First-principles data

Within r2SCAN meta-GGA, ZnGaAlSe4 (I-4) is found to have a longitudinal e$_{max}$ of 0.09 C/m2, a largest longitudinal piezoelectric modulus d of 1.1 pC/N, a max. shear d coefficient of 2.4 pC/N, an abs(d$_h$) of 0.0 pC/N, a largest longitudinal piezoelectric voltage constant of 14.2 mV m/N and a square of the maximum thickness-mode electromechanical coupling factor of 0.1 %. aluminate sodalite Al$_6$Cd$_4$O$_{12}$S was studied in r2SCAN meta-GGA, where its longitudinal e$_{max}$ equals 0.21 C/m2, its largest longitudinal piezoelectric modulus d equals 2.6 pC/N, its max. shear d coefficient equals 4.5 pC/N, its abs(d$_h$) equals 0.0 pC/N, its largest longitudinal piezoelectric voltage constant equals 43.0 mV m/N and its square of the maximum thickness-mode electromechanical coupling factor equals 0.5 %.